alpha-Al2O3 (space group R-3c), Y on Al's site next to a vacancy of Al by PBE0 (remark: the host may rearrange around Y_Al–v_Al(+3); Y_Al–v_Al can rearrange into a lower defect; v_Al(+2) can rearrange into a lower defect; the host may rearrange around v_Al(+2); v_Al can rearrange into a lower defect) → binding energy of the complex (isolated defects minus complex) for (Y_Al-V_Al)[3+] from Y_Al[1+] + V_Al[2+] 0.54 eV
monoclinic HfO2 (space group P21/c), C on O's site next to Nb on Hf's site by DFT-HSE06 (remark: C_O–Nb_Hf(+5) may not be converged) → binding energy of the complex (isolated defects minus complex) for (C_O-Nb_Hf)[5+] from C_O[4+] + Nb_Hf[1+] -0.70 eV
α-quartz SiO2 (space group P3221), Hf on Si's site next to a vacancy of Si by DFT-HSE06 (remark: a lower state of Hf_Si–v_Si(+1) may be missing; Hf_Si–v_Si can rearrange into a lower defect) → binding energy of the complex (isolated defects minus complex) for (Hf_Si-V_Si)[1+] from Hf_Si[0] + V_Si[0] + h⁺ 3.40 eV